formula & space group & case & functional & result \\
\hline
MoPt$_2$ & Immm & +1.6% biaxial strain in the (100) plane & vdW-DF-cx & softest optical mode frequency at q = 0 (negative if unstable) 102.4 cm⁻¹ \\
Cs$_3$K$_2$AgSb$_2$ & R$\bar{3}$m & -1.5% biaxial strain in the (0001) plane & PET-OMAD-S (machine-learned potential) & softest optical mode frequency at q = 0 (negative if unstable) 38.84 cm⁻¹ \\
Ba2HgCu & R3m & - & AM05 & softest optical mode frequency at q = 0 (negative if unstable) 55.87 cm⁻¹ \\
Sn$_2$OFBr & Cmme & - & DFT (r2SCAN) & softest optical mode frequency at q = 0 (negative if unstable) -33.32 cm⁻¹; relative permittivity ε$_r$ (electronic contribution, averaged over directions) 5.562; directionally averaged long-wavelength refractive index 2.358 \\
Be4Se3O & P-43m & on the lattice of Be4S3O & DFT-PBEsol & softest optical mode frequency at q = 0 (negative if unstable) 137.7 cm⁻¹; relative permittivity ε$_r$ (electronic contribution, averaged over directions) 6.565; directionally averaged long-wavelength refractive index 2.562; birefringence n$_∥$ − n$_⊥$ relative to the optic axis 0.000 \\
MgCdSSe & P3m1 & +2% biaxial strain in the (0001) plane & DFT-PBEsol & softest optical mode frequency at q = 0 (negative if unstable) 28.05 cm⁻¹ \\
Ac2Lu2Te5S & Cm & -0.8% biaxial strain in the (010) plane & DFT-PBEsol & softest optical mode frequency at q = 0 (negative if unstable) 39.12 cm⁻¹ \\
TaMo$_6$ & R$\bar{3}$m & +2% biaxial strain in the (0001) plane & DFT (r2SCAN) & softest optical mode frequency at q = 0 (negative if unstable) 156.4 cm⁻¹ \\